| compound | space group | theory | result |
|---|---|---|---|
| MgCd<sub>3</sub>S<sub>4</sub> (magnesium cadmium sulfide) | No. 156 | LDA | conventional cell volume 186.9 Å³; number of formula units Z 1; volume per atom 23.36 Å³ |
| AsPd<sub>3</sub>Se | No. 12 | PBEsol | conventional cell volume 348.1 Å³; number of atoms in the cell 20 |